Calculated properties

1. Pd₄AlSn (space group Pnma): r2SCAN meta-GGA Pd 4d contribution to N(EF) in states per eV per Pd atom 0.20, Al 3p contribution to N(EF) in states per eV per Al atom 0.35, Sn 5s contribution to N(EF) in states per eV per Sn atom 0.094, Sn 5p contribution to N(EF) in states per eV per Sn atom 0.37
2. Ba₆PdAgAu₂ (space group R3): r2SCAN meta-GGA Ba 5d contribution to N(EF) in states per eV per Ba atom 0.68, Pd 4d contribution to N(EF) in states per eV per Pd atom 0.046, Ag 4d contribution to N(EF) in states per eV per Ag atom 0.015, Au 5d contribution to N(EF) in states per eV per Au atom 0.021